{"formula": "RbCuPaS3", "sg": "Cmcm", "xc": "r²SCAN+rVV10", "shortest Cu–S bond length [Å]": 2.31, "shortest Pa–S bond length [Å]": 2.73, "shortest Rb–S bond length [Å]": 3.31}
{"formula": "BaCaPt", "sg": "P4/nmm", "xc": "r2SCAN", "shortest Ca–Pt bond length [Å]": 3.00, "shortest Ba–Pt bond length [Å]": 3.35}
{"formula": "SrFe(SeO₄)₂", "sg": "P-1", "xc": "r²SCAN+U", "Curie temp. [K]": 1.4, "T_ord (mean field) [K]": 2.8, "Curie-Weiss temperature θCW [K]": 2.8, "magnon band width [meV]": 0.67, "spin-wave stiffness constant D [meV Å²]": 0.78, "exchange stiffness [pJ/m]": 0.01}
{"formula": "HfIr₂In", "sg": "P4/mmm", "xc": "rMS-RPBEl", "calculated band gap [eV]": 0.00}